r2SCAN+rVV10 predicts that Ti(10-11) (P6₃/mmc) grown on LaAlO₃(110) (Pm-3m) has a minimum interfacial distance of 2.01 Å and an interfacial dipole shift of 0.64 eV.
r2SCAN+rVV10 gives Fm-3m Au(100) on Fm-3m LiF(100), fit 2 a minimum interfacial distance of 2.91 Å and an interfacial dipole shift of 0.749 eV.